Computed values

Al4Rh4ScSi4 (I4/mmm, #139)
functional: PBE
net magnetic moment: 0.00 μB/formula unit

PdBi (R-3m)
functional: PBE
net magnetic moment: 0.00 μB/formula unit

Mn2SrC2 (I4/mmm, #139)
functional: optB88-vdW
remark: other calculations of this phase find no net moment
net magnetic moment: 3.32 μB/formula unit

PtFe5Mn2 (Imm2, #44)
functional: PBEsol
remark: not the ground state
net magnetic moment: 1.90 μB/formula unit

LiCdI3 (P3m1)
functional: r2SCAN+rVV10
net magnetic moment: 0.00 μB/formula unit

ScTa4Fe5 (P4/mmm)
functional: MS-B86bl
remark: other calculations of this phase find no net moment
net magnetic moment: 2.81 μB/formula unit

WRuCoTe6 (P-1, #2)
functional: r2SCAN+rVV10
remark: the magnetic order is undecided
net magnetic moment: 1.0 μB/formula unit

MnAsO4 (Cmcm, #63)
functional: PBE
remark: other calculations of this phase find no net moment
net magnetic moment: 4.00 μB/formula unit